CoPdTi2 in P4/mmm, no. 123 by PBEsol -> net magnetic moment 0.26 μB per formula unit
palladium silicide in I4/mmm, no. 139 by r2SCAN -> magnetic moment 0.00 μB per formula unit
O7Si2Ti2 in C2/m, no. 12 by PBEsol+SOC (remark: other calculations of this phase find no net moment) -> total magnetic moment 1.86 μB per formula unit
Fe3InO6 in Pc, no. 7 by HSE06 -> net magnetic moment 0.00 μB per formula unit
FeMn2Ti3 in P4/mmm, no. 123 by r2SCAN (remark: doubtful) -> total spin moment 2.07 μB/formula unit
CoLiSSe in I212121, no. 24 by r2SCAN -> net magnetic moment per f.u. 0.00 Bohr magnetons
O2RbY in R-3m, no. 166 by r2SCAN+rVV10 -> total magnetic moment 0.00 μB/formula unit
Mo3O8 in Cmmm, no. 65 by r2SCAN -> magnetic moment per formula unit 0.00 μB
GeSe6Si4 in F-43m, no. 216 by r2SCAN -> magnetic moment 0.00 μB per formula unit
Ba2GdInSe5 in Cmc21, no. 36 by PBE0 (remark: in its own antiferromagnetic order) -> total magnetic moment per formula unit 0.00 μB
AlCdCuTe3 in C222, no. 21 by HSE06 -> net magnetic moment per f.u. 0.00 Bohr magnetons
GaAl2B3 in P-3m1 by r2SCAN -> magnetic moment per formula unit 0.00 μB
GeLi2Sr in Pmmn, no. 59 by PBE -> net moment 0.00 μB/formula unit
B2CuLiSe4 in I-4, no. 82 by HSE06 -> magnetic moment 0.00 μB per formula unit
Sr3Sc2O5Cl2 in I4/mmm by r2SCAN -> total spin moment per formula unit 0.00 μB
double perovskite CdO6Sr2W in P21/c, no. 14 by r2SCAN+rVV10 -> net moment per formula unit 0.00 μB
NbO8TiV2 in Cmmm, no. 65 by PBEsol (remark: another spin order may be lower) -> net magnetic moment 2.98 μB/formula unit
CoMnP in F-43m, no. 216 by PBE -> total moment μ_tot 0.00 μB per formula unit
monoclinic aluminum niobate in C2/m, no. 12 by r2SCAN+rVV10 -> total spin moment 0.00 μB/formula unit
AuNiO2 in R-3m, no. 166 by PBEsol -> magnetic moment per formula unit 0.83 μB
Ti7WO16 in P1 by r2SCAN (remark: another spin order may be lower) -> total magnetic moment 2.00 μB per formula unit
As2CoCr2O10 in P21/c, no. 14 by PBE+U (remark: another spin order may be lower) -> magnetic moment 1.01 μB per formula unit
Ni3Zn2B in P4132 by r2SCAN -> total moment μ_tot 0.00 μB per formula unit
Ni7Co in R-3m by r2SCAN (remark: another spin order may be lower) -> total moment μ_tot 6.39 μB per formula unit